Formula, Symmetry, Case, Theory, Remark, Result
Se2Br2, "Aea2, #41", -, r²SCAN+rVV10, -, selenium electric field gradient (Vzz) -61.1 ×10²¹ V/m²; Se quadrupolar asymmetry parameter ηQ 0.54; bromine electric field gradient (Vzz) 68.6 ×10²¹ V/m²; Br quadrupolar asymmetry parameter ηQ 0.14; Br quadrupolar coupling constant CQ (absolute value) 512 MHz; frequency of the uppermost Br NQR line 257 MHz
Sr5Ge2, C2/c, -, r2SCAN, -, germanium electric field gradient (Vzz) 3.09 ×10²¹ V/m²; Ge quadrupolar asymmetry parameter ηQ 0.58; Ge quadrupolar coupling constant CQ (absolute value) 14.6 MHz; frequency of the uppermost Ge NQR line 2.37 MHz
LiAgHfCl6, "P-31c, #163", -, r2SCAN, -, ΔEf -1.80 eV atom⁻¹
NaAg2YF6, C2/m, -, r2SCAN, -, electron DOS mass mde 0.57 m_e; NC (300 K) 1.1e+19 cm⁻³; splitting between the lowest and second-lowest conduction bands 3.32 eV; hole eff. mass 11 m_e; density-of-states mass md* for holes 12 m_e; effective density of states at the valence band edge at room temperature 1e+21 cm⁻³
V3N2, "R-3c, #167", -, linear response in r²SCAN, -, λ 0.72
Tl4ThTe4, C2/m, -, r²SCAN+rVV10, -, electron effective mass m* 0.70 m_e
KAg5S3, P-62c, "N on S's site, site 6h at 0.45 0.22 0.25, in the growth that favours it most", r²SCAN with HSE06 band edges, -, defect formation energy at mid-gap 4.30 eV
KBOF2, "P21/c, #14", "Ba atom occupying a K lattice site, Wyckoff 4e, fractional coordinates (0.35, 0.72, 0.85), defect formation energy minimized over allowed chemical potentials", r²SCAN with HSE06 band edges, further charges may be stable, defect formation energy at mid-gap 0.18 eV
Sr3Al2Sn2, "Immm, #71", "aluminum–tin anti-site defect pair, charge: 0", r2SCAN, -, defect formation energy E_form of a closely spaced antisite pair 0.68 eV
Ag2ZnO2, "Ibam, #72", -, PBEsol, -, Voigt–Reuss–Hill shear modulus 12.71 GPa; aggregate Young's modulus Y (VRH) 34.92 GPa; Voigt-Reuss-Hill Poisson ratio ν_VRH 0.373; polycrystalline P-wave velocity 3.226 km s⁻¹; shear sound speed (polycrystalline) 1.451 km s⁻¹
KTlI2, "R3m, #160", [11-20] axis strained uniaxially by +1.5%, PBEsol, -, "minimum optical phonon frequency ω_min at the Γ point (imaginary modes negative) 42.41 1/cm; orientationally averaged electronic relative permittivity εr,∞ 4.130; n_avg (long-wavelength limit, mean over directions) 2.032"
HgGa2O4, "Fd-3m, #227", -, r²SCAN+rVV10, -, density ρ 8.24 g/cc; energy above the convex hull of competing phases 42 meV per atom; energy of cohesion 4.22 eV atom⁻¹
CsK2TaPo4, "I-42m, #121", -, r²SCAN+rVV10, "One compound that might be among its lowest competing phases, Ta21Po13 (structure by analogy, space group P6mm, with 136 atoms in its primitive cell), went uncalculated, so the energy above the hull may be too low", energy above the ground-state hull 22 meV per atom
Sc2AsTe, "R-3m, #166", "wavelength: 633, thickness: 10", "r²SCAN, from the optical spectrum", -, Drude plasma energy ħω_p 3.73 eV
Bi4As2S3, "P-3m1, #164", -, r²SCAN+rVV10 and r²SCAN, -, polaron binding energy for electrons 9.3 meV; polaron mass for electrons 0.15 m_e; mean longitudinal optical phonon energy 19 meV
cubic Mg3N2, -, at a temperature of 300 K, r2SCAN, -, frequency ω at which the normalized cumulative κL of 100 nm grains reaches 50% 125 1/cm; frequency ω at which the normalized cumulative κL of 100 nm grains reaches 90% 270 1/cm